[r2SCAN+D3(BJ)] orthorhombic In₅NP₃As in Imm2, #44, ε_[100] = -2%, uniaxial: energy difference ΔE with respect to the unstrained lattice = 2.932 meV atom⁻¹, tension-positive uniaxial stress = -2.010 GPa